OFR2 gives intermetallic Ti2TaMo2 [R-3m] a unit cell volume (hexagonal axes) of 242.2 Å³ and a number of formula units Z of 3.
r²SCAN gives the yttrium cobalt hafnium nitride YCoHfN3 [C2/m] a volume of the conventional unit cell of 272.6 Å³ and a number of atoms in the cell of 24.
r²SCAN gives InHf2NS2 [R-3m] a unit cell volume (hexagonal axes, 18 atoms) of 341.5 Å³ and a volume per atom of 18.97 Å³.
r2SCAN+D4 predicts that the protactinium telluride Pa2Te [P4/nmm] has a cell volume V (Z = 2) of 155.3 Å³.
SevenNet-0 (machine-learned potential) gives the yttrium scandium aluminum nitride YSc3AlN5 [Cm] a unit cell volume of 230.7 Å³, a number of formula units Z of 2 and a volume per atom of 11.54 Å³.
SevenNet-l3i5 (machine-learned potential) predicts that ordered Hf0.5Zr0.5O2 [C2] has a cell volume V (48 atoms) of 552.6 Å³ and a volume per atom of 11.51 Å³.
r2SCAN+rVV10 predicts that the zirconium sulfide ZrS2 [P63mc] has a cell volume of 138.8 Å³, a number of atoms in the cell of 6 and a volume per atom of 23.13 Å³.
GGA-PBE gives intermetallic CsBaBi [P4/nmm] a unit-cell volume (6 atoms) of 338.8 Å³.
GGA-PBEsol predicts that the lithium indium gallium selenide Li2InGaSe4 [I-4] has a volume of the unit cell of 390.3 Å³ and a number of formula units Z of 2.
GGA-PBE gives the ruthenium nickel germanide RuNiGe2 [P21] a unit-cell volume of 110.6 Å³, a number of atoms in the cell of 8 and a volume per atom of 13.82 Å³.
GGA-PBEsol predicts that intermetallic IrCuAl [F-43m] has a unit cell volume (12 atoms) of 178.7 Å³.
MACE-MPA-0 (machine-learned potential) predicts that Cd3AsCl2Br [Pm] has a cell volume V of 247.0 Å³ and a number of formula units Z of 1.
optPBE-vdW gives Rb2ScInBr6 [R-3] a cell volume V (hexagonal axes) of 1113 Å³ and a number of atoms in the cell of 30.
r2SCAN+rVV10 gives the lead telluride Pb6Te5 [C2/m] a volume of the unit cell (22 atoms) of 765.8 Å³.
PET-OMat-S (machine-learned potential) predicts that RuCuPtAl [F-43m] has a volume of the unit cell (Z = 4) of 226.2 Å³.
r2SCAN+D4 predicts that the rubidium cadmium hydride Rb3CdH5 [I4/mcm] has a unit cell volume of 752.6 Å³ and a number of atoms in the cell of 36.
GGA-PBE predicts that Sb4Se3Te3 [C2/m] has a volume of the unit cell of 641.0 Å³, a number of formula units Z of 2 and a volume per atom of 32.05 Å³.
AM05 predicts that RuO2 [P42/mnm] has a unit cell volume of 61.68 Å³ and a number of atoms in the cell of 6.
rev-vdW-DF2 predicts that intermetallic TiMo [Fd-3m] has a cell volume of 253.2 Å³, a number of atoms in the cell of 16 and a volume per atom of 15.83 Å³.
GGA-PBE gives ordered Ge0.5Si0.5O2 [F-43m] a unit cell volume (24 atoms) of 470.7 Å³.
GGA-PBEsol gives intermetallic Ti4Ir7Co [C2/m] a conventional cell volume (24 atoms) of 361.7 Å³.
r²SCAN gives intermetallic Ru2MnAl [Fm-3m] a unit cell volume (16 atoms) of 210.2 Å³.
r²SCAN gives TbBO3 [R-3c] a volume of the conventional unit cell (hexagonal axes, Z = 6) of 361.2 Å³.
GGA-PBE predicts that Li6FeCl8 Suzuki phase has a conventional cell volume (Z = 4) of 1097 Å³ and a volume per atom of 18.28 Å³.